First-principles data

ZnO (P42/mnm) / rigid-ion Morse (force field) / unit cell volume (8 atoms): 97.16 Å³
ZrTa$_2$N (P4/nmm) / DFT-PBEsol / unit cell volume (Z = 2): 120.5 Å³ / volume per atom: 15.06 Å³
CuIn$_2$AsSe$_2$ (I$\bar{4}$m2) / r²SCAN+D4 / unit cell volume: 307.2 Å³ / number of formula units Z: 2 / volume per atom: 25.60 Å³
C6H14N8O10S (C2/c) / r²SCAN+rVV10 / unit cell volume (156 atoms): 1354 Å³ / volume per atom: 8.680 Å³
In$_3$Al$_2$P$_4$Sb (Cm) / PET-OMat-S+D3(BJ) (machine-learned potential) / unit cell volume: 494.6 Å³ / number of formula units Z: 2 / volume per atom: 24.73 Å³
TmNb3O6 (P6322) / DFT-r2SCAN / unit cell volume (20 atoms): 250.0 Å³ / volume per atom: 12.50 Å³
NaLa$_4$Pd$_{15}$ (R3m) / DFT-r2SCAN / unit cell volume (hexagonal axes): 3398 Å³ / number of formula units Z: 9 / volume per atom: 18.88 Å³
Sb$_2$Se$_3$ (C2/m) / SCAN+rVV10 / unit cell volume: 272.2 Å³ / number of atoms in the cell: 10 / volume per atom: 27.22 Å³
In2GaSb3 (Cmc21) / DFT-r2SCAN / unit cell volume (Z = 4): 792.4 Å³
CsZnInBr6 (P312) / DFT-HSE06 / unit cell volume: 342.1 Å³ / number of atoms in the cell: 9 / volume per atom: 38.01 Å³
RbSrMgIn (F-43m) / DFT-r2SCAN / unit cell volume (Z = 4): 620.5 Å³
LaPt2Ga (P63/mmc) / SevenNet-0 (machine-learned potential) / unit cell volume: 168.6 Å³ / number of atoms in the cell: 8
Mg$_2$InPN$_4$ (Pmn2$_1$) / DFT-r2SCAN / unit cell volume: 190.1 Å³ / number of atoms in the cell: 16
AgIn2BiI6 (R3) / vdW-DF3-opt2 / unit cell volume (hexagonal axes, Z = 3): 1218 Å³
NiPt3 (R-3m) / DFT-r2SCAN / unit cell volume (hexagonal axes, Z = 12): 691.2 Å³ / volume per atom: 14.40 Å³
SiC$_3$ (P$\bar{4}$m2) / revPBE / unit cell volume: 32.56 Å³ / number of atoms in the cell: 4
Mo$_2$S$_2$SeTe (P3m1) / PBE+D3(BJ) / unit cell volume (6 atoms): 116.3 Å³
Cr$_2$MnRu$_3$Ge$_2$ (P$\bar{4}$m2) / DFT-PBEsol / unit cell volume (8 atoms): 101.1 Å³ / volume per atom: 12.64 Å³
Y3ScO (Pm-3m) / DFT-HSE06 / unit cell volume: 116.5 Å³ / number of atoms in the cell: 5
orthorhombic TiPd martensite / SCAN / unit cell volume (Z = 2): 61.16 Å³
AuSi (P63/mmc) / DFT-r2SCAN / unit cell volume (4 atoms): 71.65 Å³
Rb2MnI6 (Fm-3m) / DFT-r2SCAN / unit cell volume (36 atoms): 1460 Å³
Cu2ScLaO4 (P-3m1) / DFT-r2SCAN / unit cell volume (8 atoms): 124.0 Å³ / volume per atom: 15.49 Å³
BaScInSe$_4$ (Pnma) / r²SCAN+rVV10 / unit cell volume (28 atoms): 733.6 Å³ / volume per atom: 26.20 Å³
InHf$_2$Ti (P4/mmm) / DFT (LDA) / unit cell volume: 78.00 Å³ / number of atoms in the cell: 4
TaNb$_3$S$_8$ (P$\bar{6}$m2) / vdW-DF-cx / unit cell volume: 230.3 Å³ / number of formula units Z: 1
NiAgPd$_2$Al$_2$ (P3m1) / MACE-MPA-0 (machine-learned potential) / unit cell volume: 87.08 Å³ / number of formula units Z: 1
rock-salt SnAs (Fm-3m) / DFT-PBE / unit cell volume (8 atoms): 195.5 Å³
KCoO2 (I-42d) / DFT-HSE06 / unit cell volume: 240.8 Å³ / number of atoms in the cell: 16
Hf4Zr3N (P1) / DFT-r2SCAN / unit cell volume (72 atoms): 1456 Å³ / volume per atom: 20.22 Å³
CsRbInBr$_5$ (Pmmm) / optB88-vdW / unit cell volume (8 atoms): 318.2 Å³
CsScAl$_4$CTe$_2$Se$_4$ (I$\bar{4}$m2) / DFT-r2SCAN / unit cell volume (Z = 2): 653.1 Å³ / volume per atom: 25.12 Å³